DFT results

Calculations on Ti3ZnGa4 [Pmna] with r²SCAN yield a formation energy of -0.41 eV/atom.
With r²SCAN, we obtain for monoclinic La1 Ni1 Sn1 [C2/m] a formation energy of -0.64 eV/atom.
With r2SCAN+rVV10, we obtain for cubic Ba1 Bi1 Sr1 [F-43m] a formation energy of -0.90 eV/atom.
Calculations on rhombohedral Mn5 Si2 V1 [R-3m] with r²SCAN yield a formation energy of -0.32 eV/atom.
With r2SCAN+U, we obtain for cubic Mg1 Mo2 O4 [Fd-3m] a formation energy of -2.25 eV/atom.
Calculations on hexagonal Ga5 Mg5 Sn1 [P-6m2] with r²SCAN yield a formation energy of -0.05 eV/atom.
With r2SCAN+rVV10, we obtain for tetragonal Ag1 Cs1 K2 O2 [I4/mmm] a formation energy of -1.09 eV/atom.
With r2SCAN+rVV10, we obtain for trigonal Cl1 Cu6 I5 [P3m1] a formation energy of -0.23 eV/atom.
With HSE06, we obtain for Ba3GaO [Pm-3m] (remark: doubtful: it includes the strain energy of another functional's geometry) a formation energy of -1.20 eV/atom.
With r2SCAN+rVV10, we obtain for Ce4GePo3 [I4/mmm] a formation energy of -1.25 eV/atom.
With PBEsol, we obtain for trigonal Ge2 Sn2 Sr1 [P-3m1] a formation energy of -0.30 eV/atom.
With SOGGA, we obtain for orthorhombic Al3 Hg1 Sc6 Zn2 [Cmmm] a formation energy of -0.44 eV/atom.
With r²SCAN, we obtain for orthorhombic Al1 Fe2 Pd5 [Pbam] a formation energy of -0.38 eV/atom.
With LDA, we obtain for monoclinic Ag4 Cs6 K1 P4 Rb1 [Cm] (remark: doubtful: it includes the strain energy of another functional's geometry) a formation energy of -0.40 eV/atom.
With PBEsol, we obtain for NaRbSeO4 [I-4] a formation energy of -1.41 eV/atom.
With r2SCAN+rVV10, we obtain for hexagonal Bi2 Pt3 Sb1 [P63/mmc] a formation energy of -0.31 eV/atom.